Simulation summary

Y6TeO12 (R-3), Y vacancy, in the growth that favours it most; r²SCAN with HSE06 band edges (remark: further charges may be stable); formation energy with the Fermi level at midgap 4.01 eV